DFT results

| Formula | Space group | Method | Result |
|---|---|---|---|
| TiTa₅Ni₂ | P4̄m2, no. 115 | HSE | unit cell volume 127.7 Å³; number of formula units Z 1 |
| RbPdCd₃ | Imma, no. 74 | r²SCAN | unit cell volume (Z = 4) 577.0 Å³ |